Task: estimate the r²SCAN+rVV10 result for Y2TeSe (R3m).
Answer: G 44.0 GPa, Young's modulus E 111 GPa, Poisson's coefficient ν 0.26, crystal density 6.08 g/cm^3, B 75.8 GPa and A^U 0.65

Q: What does r²SCAN give for B$_2$IrN$_2$RhY$_2$ (No. 115)?
A: The nitrogen electric field gradient (V$_{zz}$) is -1.11 ×10²¹ V/m², the N quadrupolar asymmetry parameter η$_Q$ is 0.28, the absolute value of eQV_zz/h at the nitrogen nucleus is 0.550 MHz and the position of the highest-frequency peak in the nitrogen NQR spectrum is 0.451 MHz.

Q: What does GGA-PBEsol give for Li$_2$O$_4$Rb$_2$Sn (No. 12)?
A: The wavenumber of the lowest-lying optical phonon at the Brillouin zone centre (negative if imaginary) is 58.91 cm^-1, the mean electronic dielectric constant ε$_∞$ is 3.627 and the n$_{avg}$ (long-wavelength limit, mean over directions) is 1.904.

Q: What does HSE06 give for BiLi$_3$O$_3$ (No. 148)?
A: The theoretical E$_{gap}$ is 3.73 eV.

Task: estimate the HSE06 result for CN (No. 58) (-4.5% biaxial strain parallel to (010), zero out-of-plane strain).
Answer: nearest-neighbor distance averaged over all atoms 1.377 Å, d$_{min}$(C–first shell) 1.377 Å and distance from C to its farthest first-shell neighbor 1.555 Å

Q: What does r²SCAN give for the ReW (211) surface (No. 227)?
A: The work function Φ is 4.56 eV.

Task: estimate the r²SCAN+U result for NiV11O18 (P1).
Answer: nickel electric field gradient (V$_{zz}$) 0.73 ×10²¹ V/m², Ni quadrupolar asymmetry parameter η$_Q$ 0.65, absolute value of eQV_zz/h at the nickel nucleus 2.86 MHz and position of the highest-frequency peak in the nickel NQR spectrum 1.53 MHz

Task: estimate the r²SCAN+U result for manganese selenate (No. 62).
Answer: hole effective mass along the a axis 3.9 m_0, c-axis hole effective mass 7.3 m_0 and b-axis hole effective mass 7.8 m_0

Q: What does r²SCAN give for C$_2$Nb$_4$PSn (No. 187)?
A: The reflection dip wavelength λ$_{dip}$ is 600 nm and the reflectivity at the dip wavelength is 49 %.

Q: What does r²SCAN give for Cu$_8$Sc$_3$Zr (No. 156)?
A: The reflectance at a wavelength of 450 nm is 49 %, the reflectance at a wavelength of 550 nm is 57 %, the reflectance at a wavelength of 633 nm is 56 % and the reflectance at a wavelength of 650 nm is 58 %.

Q: What does r²SCAN give for Ni$_8$Y$_3$Zn (No. 160)?
A: The electron occupation of the 4d subshell per yttrium atom is 2.5, the Y 4d-band center vs. E$_F$ (occupied states) is -2.65 eV, the electron occupation of the 3d subshell per nickel atom is 8.9, the Ni 3d-band center vs. E$_F$ (occupied states) is -1.86 eV, the electron occupation of the 3d subshell per zinc atom is 10 and the Zn 3d-band center vs. E$_F$ (occupied states) is -7.39 eV.

Task: estimate the r²SCAN+rVV10 result for BiHgIn$_2$ (No. 225).
Answer: plasma frequency ω$_p$ 6.84 eV, root mean square (RMS) electron velocity on the Fermi surface 12.8 ×10⁵ m/s and λ × ρ$_0$ 14.0 ×10⁻¹⁶ Ω m²

Q: What does r²SCANh give for AsPZn (No. 33)?
A: The volume is 21.5 Å^3/atom.

Task: estimate the HSE12 result for Al$_2$Co$_3$Ge (No. 123).
Answer: theoretical E$_{gap}$ 0.00 eV

Task: estimate the r²SCAN result for CdO$_3$Zn$_2$ (No. 9).
Answer: Bader volume averaged over Cd sites 16.5 Å^3, Bader volume averaged over Zn sites 10.7 Å^3 and Bader volume averaged over O sites 13.5 Å^3

Task: estimate the r²SCAN+rVV10 result for the N$_2$SnY$_3$ (20$\bar{2}$1) surface (No. 194).
Answer: surface formation energy 1.45 J m⁻²

Task: estimate the r²SCAN result for InPdPt (No. 12) ([010], [001] shear strain component = +3.6%).
Answer: theoretical E$_{gap}$ 0.00 eV

Q: What does r²SCAN give for AgInLaMg (No. 216)?
A: The volume is 25.0 Å^3/atom.

Q: What does MS2 give for Al$_3$BP$_4$ (No. 115) (with the lattice vectors of Ga$_3$BP$_4$)?
A: The theoretical E$_{gap}$ is 1.40 eV.

Task: estimate the r²SCAN result for CoAsS (Pca21) (remark: signs depend on the cell's orientation).
Answer: piezoelectric stress coefficient e$_{15}$ -0.11 C/m2, piezoelectric stress coefficient e$_{24}$ -0.03 C/m2, piezoelectric stress coefficient e$_{31}$ -0.10 C/m2, piezoelectric stress coefficient e$_{32}$ 0.07 C/m2 and piezoelectric stress coefficient e$_{33}$ 0.12 C/m2

Q: What does r²SCAN give for cadmium metavanadate (No. 12)?
A: The formation energy is -2.30 eV atom⁻¹.

Task: estimate the r²SCAN result for O$_4$TcTi (No. 12).
Answer: crystal density 5.45 g/cm^3, energy relative to the most stable decomposition products 10 meV atom⁻¹ and cohesive energy (E$_{coh}$) 6.20 eV atom⁻¹

Q: What does HISS give for Na2FeBr4 (Cmmm)?
A: The highest spin magnetic moment among all atomic sites is 3.744 μB.

Q: What does HSE06 give for RaPtCm$_2$O$_5$ (No. 127)?
A: The theoretical E$_{gap}$ is 4.01 eV.

Q: What does HSE06+SOC give for Al0.1875Ga0.8125As0.875P0.125/Al0.125Ga0.875As on GaAs(110)?
A: The conduction band offset E$_c$(Al$_{0.125}$Ga$_{0.875}$As) − E$_c$(Al$_{0.1875}$Ga$_{0.8125}$As$_{0.875}$P$_{0.125}$) is -0.097 eV, the valence band offset E$_v$(Al$_{0.1875}$Ga$_{0.8125}$As$_{0.875}$P$_{0.125}$) − E$_v$(Al$_{0.125}$Ga$_{0.875}$As) is -0.077 eV, the theoretical band gap E$_g$ of Al$_{0.1875}$Ga$_{0.8125}$As$_{0.875}$P$_{0.125}$ is 1.615 eV and the theoretical band gap E$_g$ of Al$_{0.125}$Ga$_{0.875}$As is 1.441 eV.

Q: What does r²SCAN+SOC give for hole-type charge carriers in Cu$_2$GeTe$_4$Zn (No. 82) (remark: The undoped crystal's own electrons and holes change the coefficient by 10 μV/K or more up to 10²⁰ per cm³ at 300 K, up to 10²⁰ at 600 K and up to 10²⁰ at 900 K, and the second set's often at heavier doping and lower temperature too. Those values, of which some even have their sign reversed, hang on the overlap, and on giving electrons and holes the same relaxation time. r2SCAN can close a real gap. HSE06 gives these bands a gap of 0.37 eV)?
A: The 600 K Seebeck coefficient when doped to 1e+18 carriers per cubic centimeter is -13 μV/K, the 600 K Seebeck coefficient when doped to 1e+19 carriers per cubic centimeter is -1 μV/K, the 600 K Seebeck coefficient when doped to 1e+20 carriers per cubic centimeter is 87 μV/K and the 600 K Seebeck coefficient when doped to 1e+21 carriers per cubic centimeter is 65 μV/K.

Q: What does r²SCAN give for Ag$_9$Ga$_2$Zn (No. 123)?
A: The Im ε$_{inter}$ at ħω = 3 eV is 2.9 and the Im ε$_{inter}$ at ħω = 5 eV is 4.0.

Task: estimate the r²SCAN result for aluminum oxyfluoride (No. 14).
Answer: formation energy -3.50 eV atom⁻¹

Task: estimate the GGA-PBEsol result for B$_2$CoO$_6$Sr$_2$ (No. 12) ((001) biaxial strain, ε = +3%).
Answer: distance from B to its farthest first-shell neighbor 1.407 Å and strain component in the direction normal to (001) -2.812 %

Task: estimate the r²SCAN+rVV10 result for C10H10CoI (Cmcm).
Answer: G 6.0 GPa, Young's modulus E 15.2 GPa, Poisson's coefficient ν 0.27, crystal density 2.22 g/cm^3, B 10.8 GPa and A^U 0.87

Task: estimate the PET-OMat-S (machine-learned potential) result for ordered SnPbS$_{0.5}$SeTe$_{0.5}$ (No. 25).
Answer: volume 30.5 Å^3/atom

Q: What does HSE06 give for Ba$_3$Fe$_2$O$_9$Pt (No. 164)?
A: The theoretical E$_{gap}$ is 0.00 eV.